Calculated properties

Calculations on orthorhombic Ba2PtIrN2 (space group #47) with phonons alone in PBEsol, at 300 K yield an electron λ_mfp(300 K) of 34.1 nm.
Calculations on InTaSeS (space group P3m1) with phonons alone in PBEsol, at 300 K yield an electron λ_mfp(300 K) of 6.1 nm.
With phonons alone in PBEsol, at 300 K, we obtain for Pt2CuZn (space group P4/mmm) an electron λ_mfp(300 K) of 21.2 nm.
Calculations on tetragonal ThBiPo (space group #129) with phonons alone in PBEsol, at 300 K yield an electron λ_mfp(300 K) of 9.7 nm.
With phonons alone in PBEsol, at 300 K, we obtain for tetragonal TiNbCu2Ga4 (space group #139) an electron λ_mfp(300 K) of 12.7 nm.
Calculations on TaAu2 (space group P6/mmm) with phonons alone in PBEsol, at 300 K yield an electron λ_mfp(300 K) of 11.6 nm.
With phonons alone in PBEsol, at 300 K, we obtain for hexagonal LaAlSi (space group #194) an electron λ_mfp(300 K) of 14.5 nm.
Calculations on fluorite-type ScH2 (space group Fm-3m) with phonons alone in PBEsol, at 300 K yield an electron λ_mfp(300 K) of 11.6 nm.
Calculations on Pd3PbBiS2 (space group R-3m) with phonons alone in PBEsol, at 300 K yield an electron λ_mfp(300 K) of 5.2 nm.
With phonons alone in PBEsol, at 300 K, we obtain for cubic ThRu3C (space group #221) an electron λ_mfp(300 K) of 17.3 nm.
Calculations on Zr2BTe (space group P63/mmc) with phonons alone in PBEsol, at 300 K yield an electron λ_mfp(300 K) of 4.9 nm.